First-principles data

| crystal | symmetry | functional | result | measured |
|---|---|---|---|---|
| La2ZnNiO5 | P2/m | r²SCAN+U | maximum atomic magnetic moment μ_max 1.59 Bohr magnetons; saturation magnetization 0.00 T; min(E_non-FM) − EFM -61 meV per magnetic atom | - |
| La2Cu4O7 | C2/m | r²SCAN+rVV10 | maximum atomic magnetic moment μ_max 0.51 Bohr magnetons; saturation magnetization 0.00 T; min(E_non-FM) − EFM -56.7 meV per magnetic atom | - |
| VWOs | P-3m1 | DFT-r2SCAN | maximum atomic magnetic moment μ_max 0.64 Bohr magnetons; saturation magnetization 0.16 T; absolute spin polarisation at the Fermi level 47 %; min(E_non-FM) − EFM 8 meV per magnetic atom | - |
| α-PbO2-type MnF2 | - | r²SCAN+U | maximum atomic magnetic moment μ_max 4.24 Bohr magnetons; saturation magnetization 0.00 T; min(E_non-FM) − EFM -18 meV per magnetic atom | MnF2 (rutile, P42/mnm): ordered moment = 5 μB (for Mn) |